## cubic Si3N4
DFT-PBE results
unit cell volume (56 atoms): 472.6 Å³

## rhombohedral CsTlPb2Cl6 [R3]
DFT (LDA) results
remark: doubtful: it relaxed to a cell whose proportions differ from the given one's by over 8%
unit cell volume (hexagonal axes, 30 atoms): 944.4 Å³

## LiFeS2O8 [C2/m]
SevenNet-l3i5 (machine-learned potential) results
unit cell volume (24 atoms): 293.1 Å³

## monoclinic CsYHgI6 [C2]
r2SCAN+rVV10 results
unit cell volume: 861.8 Å³
number of atoms in the cell: 18

## tetragonal KRhSn [P4/nmm]
DFT-r2SCAN results
unit cell volume: 166.1 Å³
number of formula units Z: 2

## tetragonal TaSn2 [I4/mcm]
r2SCAN+rVV10 results
unit cell volume (12 atoms): 264.5 Å³

## cubic Cs2NaTmCl6 [Fm-3m]
DFT-r2SCAN results
unit cell volume: 1218 Å³
number of atoms in the cell: 40

## hexagonal TaRhGa [P-62m]
DFT-r2SCAN results
unit cell volume: 136.8 Å³
number of atoms in the cell: 9

## AlB2-type CaGa2 [P6/mmm]
revPBE results
unit cell volume (Z = 1): 72.59 Å³
volume per atom: 24.20 Å³

## tetragonal TiAg2Au [P4/nmm]
DFT-r2SCAN results
unit cell volume: 136.8 Å³
number of atoms in the cell: 8

## TlCl2Br [Cm]
HSE06+D3 results
unit cell volume (Z = 4): 494.5 Å³

## monoclinic Ag4NiPtSe4 [Cm]
SevenNet-l3i5 (machine-learned potential) results
unit cell volume: 429.0 Å³
number of atoms in the cell: 20

## TmAl3(BO3)4 [R32]
DFT-r2SCAN results
unit cell volume (hexagonal axes, 60 atoms): 533.4 Å³

## tetragonal Li4Hf2SiGeO10 [P-4m2]
DFT-PBE results
unit cell volume: 204.7 Å³
number of formula units Z: 1

## tetragonal PtPd6Ag [P4/mmm]
MACE-MPA-0 (machine-learned potential) results
unit cell volume: 126.1 Å³
number of atoms in the cell: 8

## tetragonal MgZn2SiO5 [P4/nmm]
SevenNet-l3i5 (machine-learned potential) results
unit cell volume: 196.5 Å³
number of formula units Z: 2